Calculated properties

When zinc-blende GaP (F-43m) is calculated with GFN1-xTB (tight binding), the cell volume (Z = 4) is 180.3 Å³.
We ran r2SCAN on Nb4Rh5Ir (P-1) and found that its cell volume (10 atoms) is 153.0 Å³.
When SiGeS4 (P21) is calculated with PET-MAD-S 1.6+D3(BJ) (machine-learned potential), the cell volume is 284.4 Å³ and the number of formula units Z is 2.
We ran PBEsol on the strontium gold oxide Sr4Au2O (P21/m, monoclinic) and found that its cell volume is 428.4 Å³ and its number of formula units Z is 2.
We ran rMS-RPBEl on intermetallic Zr2Ta3Cr (R-3m, rhombohedral) and found that its cell volume (hexagonal axes) is 337.5 Å³ and its number of atoms in the cell is 18.
We ran PET-OMat-S+D3(BJ) (machine-learned potential) on SrCl2 (R-3m) and found that its cell volume (hexagonal axes) is 542.6 Å³ and its number of atoms in the cell is 18.
We ran r²SCAN+rVV10 on C14H12Cl2N2O2Os (C2/c, monoclinic) and found that its cell volume (Z = 4) is 1459 Å³.
When the cesium gallium selenide CsGaSe2 (C2/c, monoclinic) is calculated with SOGGA, the cell volume is 523.7 Å³ and the number of atoms in the cell is 16.
When Ba4SbS2 (Cmcm) is calculated with PBEsol, the cell volume (28 atoms) is 1028 Å³.
We ran r²SCAN+U on the nickel iron gallium oxide Ni2Fe3GaO8 (R3m, rhombohedral) and found that its cell volume (hexagonal axes) is 443.1 Å³ and its number of formula units Z is 3.
We ran r2SCAN on the calcium nickel phosphide Ca3NiP2 (Pnma, orthorhombic) and found that its cell volume is 513.8 Å³, its number of formula units Z is 4 and its volume per atom is 21.41 Å³.
When ErOBr (P4/nmm) is calculated with r²SCAN+rVV10, the cell volume is 117.6 Å³, the number of atoms in the cell is 6 and the volume per atom is 19.60 Å³.